- SrCaMgAs2 in Cmc2_1, #36: r2SCAN+rVV10 vibrational contribution to the entropy at 50 K 18.5 J/(mol K), vibrational contribution to the entropy at 100 K 59.5 J/(mol K), vibrational contribution to the entropy at 200 K 127.0 J/(mol K), vibrational contribution to the entropy at 298 K 172.5 J/(mol K), vibrational contribution to the entropy at 600 K 257.0 J/(mol K), vibrational contribution to the entropy at 1000 K 320.0 J/(mol K)